monoclinic TiCoCa2O6 (space group P21/c)
functional: r²SCAN+U
constant-volume heat capacity at 50 K: 17 J/(mol K)
constant-volume heat capacity at 100 K: 69 J/(mol K)
constant-volume heat capacity at 200 K: 152 J/(mol K)
constant-volume heat capacity at 298 K: 193 J/(mol K)
constant-volume heat capacity at 600 K: 233 J/(mol K)
constant-volume heat capacity at 1000 K: 243 J/(mol K)

Zr5Al3N (space group P63/mcm)
functional: r2SCAN meta-GGA
constant-volume heat capacity at 50 K: 44.1 J/(mol K)
constant-volume heat capacity at 100 K: 112.5 J/(mol K)
constant-volume heat capacity at 200 K: 178.2 J/(mol K)
constant-volume heat capacity at 298 K: 200.7 J/(mol K)
constant-volume heat capacity at 600 K: 217.8 J/(mol K)
constant-volume heat capacity at 1000 K: 222.3 J/(mol K)

orthorhombic Ni2LaAsN (space group Cmcm)
functional: r2SCAN meta-GGA
constant-volume heat capacity at 50 K: 26.5 J/(mol K)
constant-volume heat capacity at 100 K: 69.0 J/(mol K)
constant-volume heat capacity at 200 K: 102.5 J/(mol K)
constant-volume heat capacity at 298 K: 113.5 J/(mol K)
constant-volume heat capacity at 600 K: 121.5 J/(mol K)
constant-volume heat capacity at 1000 K: 123.5 J/(mol K)

monoclinic FeNiSe4 (space group P21/c)
functional: r2SCAN meta-GGA
constant-volume heat capacity at 50 K: 28.8 J/(mol K)
constant-volume heat capacity at 100 K: 85.2 J/(mol K)
constant-volume heat capacity at 200 K: 127.8 J/(mol K)
constant-volume heat capacity at 298 K: 139.2 J/(mol K)
constant-volume heat capacity at 600 K: 147.0 J/(mol K)
constant-volume heat capacity at 1000 K: 148.8 J/(mol K)

hexagonal Ca3Ba3As4P2 (space group P-62m)
functional: r²SCAN+rVV10
constant-volume heat capacity at 50 K: 114 J/(mol K)
constant-volume heat capacity at 100 K: 212 J/(mol K)
constant-volume heat capacity at 200 K: 271 J/(mol K)
constant-volume heat capacity at 298 K: 286 J/(mol K)
constant-volume heat capacity at 600 K: 296 J/(mol K)
constant-volume heat capacity at 1000 K: 298 J/(mol K)

monoclinic YKRb2F6
functional: r2SCAN meta-GGA
constant-volume heat capacity at 50 K: 88 J/(mol K)
constant-volume heat capacity at 100 K: 155 J/(mol K)
constant-volume heat capacity at 200 K: 210 J/(mol K)
constant-volume heat capacity at 298 K: 229 J/(mol K)
constant-volume heat capacity at 600 K: 244 J/(mol K)
constant-volume heat capacity at 1000 K: 247 J/(mol K)

Cs3W2Cl9 (space group P63/mmc)
functional: r²SCAN+U+rVV10
constant-volume heat capacity at 50 K: 148 J/(mol K)
constant-volume heat capacity at 100 K: 244 J/(mol K)
constant-volume heat capacity at 200 K: 312 J/(mol K)
constant-volume heat capacity at 298 K: 330 J/(mol K)
constant-volume heat capacity at 600 K: 344 J/(mol K)
constant-volume heat capacity at 1000 K: 347 J/(mol K)

BaTaF7 (space group Pa-3)
functional: r2SCAN meta-GGA
constant-volume heat capacity at 50 K: 47.7 J/(mol K)
constant-volume heat capacity at 100 K: 94.5 J/(mol K)
constant-volume heat capacity at 200 K: 156.6 J/(mol K)
constant-volume heat capacity at 298 K: 186.3 J/(mol K)
constant-volume heat capacity at 600 K: 213.3 J/(mol K)
constant-volume heat capacity at 1000 K: 220.5 J/(mol K)

Gd2Si2O7 (space group P21/c)
functional: r2SCAN meta-GGA
constant-volume heat capacity at 50 K: 34 J/(mol K)
constant-volume heat capacity at 100 K: 82 J/(mol K)
constant-volume heat capacity at 200 K: 150 J/(mol K)
constant-volume heat capacity at 298 K: 190 J/(mol K)
constant-volume heat capacity at 600 K: 243 J/(mol K)
constant-volume heat capacity at 1000 K: 262 J/(mol K)

In3O2F5 (space group Pnma)
functional: r2SCAN meta-GGA
constant-volume heat capacity at 50 K: 33 J/(mol K)
constant-volume heat capacity at 100 K: 96 J/(mol K)
constant-volume heat capacity at 200 K: 173 J/(mol K)
constant-volume heat capacity at 298 K: 207 J/(mol K)
constant-volume heat capacity at 600 K: 237 J/(mol K)
constant-volume heat capacity at 1000 K: 245 J/(mol K)

orthorhombic Y2Te2S (space group Ibam)
functional: r²SCAN+rVV10
constant-volume heat capacity at 50 K: 51.5 J/(mol K)
constant-volume heat capacity at 100 K: 89.5 J/(mol K)
constant-volume heat capacity at 200 K: 113.0 J/(mol K)
constant-volume heat capacity at 298 K: 119.0 J/(mol K)
constant-volume heat capacity at 600 K: 123.0 J/(mol K)
constant-volume heat capacity at 1000 K: 124.0 J/(mol K)

cubic perovskite BaNbO3 (space group Pm-3m)
functional: r2SCAN meta-GGA
constant-volume heat capacity at 50 K: 17.5 J/(mol K)
constant-volume heat capacity at 100 K: 44.5 J/(mol K)
constant-volume heat capacity at 200 K: 83.0 J/(mol K)
constant-volume heat capacity at 298 K: 101.5 J/(mol K)
constant-volume heat capacity at 600 K: 118.0 J/(mol K)
constant-volume heat capacity at 1000 K: 122.0 J/(mol K)

monoclinic Cu2SiTe3 (space group Cc)
functional: r²SCAN+rVV10
constant-volume heat capacity at 50 K: 57.0 J/(mol K)
constant-volume heat capacity at 100 K: 101.4 J/(mol K)
constant-volume heat capacity at 200 K: 132.0 J/(mol K)
constant-volume heat capacity at 298 K: 141.0 J/(mol K)
constant-volume heat capacity at 600 K: 147.6 J/(mol K)
constant-volume heat capacity at 1000 K: 148.8 J/(mol K)

orthorhombic manganese selenate (MnSeO4) (space group Pnma)
functional: r²SCAN+U
constant-volume heat capacity at 50 K: 23.4 J/(mol K)
constant-volume heat capacity at 100 K: 54.0 J/(mol K)
constant-volume heat capacity at 200 K: 91.2 J/(mol K)
constant-volume heat capacity at 298 K: 111.0 J/(mol K)
constant-volume heat capacity at 600 K: 136.2 J/(mol K)
constant-volume heat capacity at 1000 K: 144.0 J/(mol K)

La2(SeO3)3 (space group Pnma)
functional: r2SCAN meta-GGA
constant-volume heat capacity at 50 K: 67 J/(mol K)
constant-volume heat capacity at 100 K: 144 J/(mol K)
constant-volume heat capacity at 200 K: 227 J/(mol K)
constant-volume heat capacity at 298 K: 272 J/(mol K)
constant-volume heat capacity at 600 K: 323 J/(mol K)
constant-volume heat capacity at 1000 K: 339 J/(mol K)

trigonal IrMnBaO6 (space group P312)
functional: r²SCAN+U
constant-volume heat capacity at 50 K: 33.3 J/(mol K)
constant-volume heat capacity at 100 K: 71.1 J/(mol K)
constant-volume heat capacity at 200 K: 132.3 J/(mol K)
constant-volume heat capacity at 298 K: 168.3 J/(mol K)
constant-volume heat capacity at 600 K: 207.0 J/(mol K)
constant-volume heat capacity at 1000 K: 217.8 J/(mol K)

tetragonal SnNi2Ti2 (space group P42/mnm)
functional: r2SCAN meta-GGA
constant-volume heat capacity at 50 K: 25.0 J/(mol K)
constant-volume heat capacity at 100 K: 72.5 J/(mol K)
constant-volume heat capacity at 200 K: 107.0 J/(mol K)
constant-volume heat capacity at 298 K: 116.5 J/(mol K)
constant-volume heat capacity at 600 K: 122.5 J/(mol K)
constant-volume heat capacity at 1000 K: 124.0 J/(mol K)

tetragonal La2NTeF (space group I-4m2)
functional: r2SCAN meta-GGA
constant-volume heat capacity at 50 K: 40.5 J/(mol K)
constant-volume heat capacity at 100 K: 71.0 J/(mol K)
constant-volume heat capacity at 200 K: 100.5 J/(mol K)
constant-volume heat capacity at 298 K: 112.0 J/(mol K)
constant-volume heat capacity at 600 K: 121.0 J/(mol K)
constant-volume heat capacity at 1000 K: 123.5 J/(mol K)

rhombohedral NiMgO2 (space group R-3m)
functional: r²SCAN+U
constant-volume heat capacity at 50 K: 4.0 J/(mol K)
constant-volume heat capacity at 100 K: 22.0 J/(mol K)
constant-volume heat capacity at 200 K: 58.4 J/(mol K)
constant-volume heat capacity at 298 K: 76.8 J/(mol K)
constant-volume heat capacity at 600 K: 93.2 J/(mol K)
constant-volume heat capacity at 1000 K: 97.2 J/(mol K)

orthorhombic Os2GdCP (space group Cmcm)
functional: r2SCAN meta-GGA
constant-volume heat capacity at 50 K: 31.0 J/(mol K)
constant-volume heat capacity at 100 K: 63.0 J/(mol K)
constant-volume heat capacity at 200 K: 93.0 J/(mol K)
constant-volume heat capacity at 298 K: 106.0 J/(mol K)
constant-volume heat capacity at 600 K: 118.5 J/(mol K)
constant-volume heat capacity at 1000 K: 122.5 J/(mol K)

monoclinic SnPtS4 (space group P2/m)
functional: r²SCAN+rVV10
constant-volume heat capacity at 50 K: 25.8 J/(mol K)
constant-volume heat capacity at 100 K: 66.6 J/(mol K)
constant-volume heat capacity at 200 K: 115.8 J/(mol K)
constant-volume heat capacity at 298 K: 132.6 J/(mol K)
constant-volume heat capacity at 600 K: 145.2 J/(mol K)
constant-volume heat capacity at 1000 K: 148.2 J/(mol K)

Mn2CaO4 marokite
functional: r²SCAN+U
constant-volume heat capacity at 50 K: 13.3 J/(mol K)
constant-volume heat capacity at 100 K: 49.0 J/(mol K)
constant-volume heat capacity at 200 K: 105.7 J/(mol K)
constant-volume heat capacity at 298 K: 134.4 J/(mol K)
constant-volume heat capacity at 600 K: 162.4 J/(mol K)
constant-volume heat capacity at 1000 K: 170.1 J/(mol K)

triclinic TiLi2Cs2O4 (space group P-1)
functional: r2SCAN meta-GGA
constant-volume heat capacity at 50 K: 52.2 J/(mol K)
constant-volume heat capacity at 100 K: 93.6 J/(mol K)
constant-volume heat capacity at 200 K: 149.4 J/(mol K)
constant-volume heat capacity at 298 K: 179.1 J/(mol K)
constant-volume heat capacity at 600 K: 209.7 J/(mol K)
constant-volume heat capacity at 1000 K: 218.7 J/(mol K)

orthorhombic BiCa3Te (space group Cmce)
functional: r²SCAN+rVV10
constant-volume heat capacity at 50 K: 55.0 J/(mol K)
constant-volume heat capacity at 100 K: 95.0 J/(mol K)
constant-volume heat capacity at 200 K: 116.0 J/(mol K)
constant-volume heat capacity at 298 K: 120.5 J/(mol K)
constant-volume heat capacity at 600 K: 123.5 J/(mol K)
constant-volume heat capacity at 1000 K: 124.5 J/(mol K)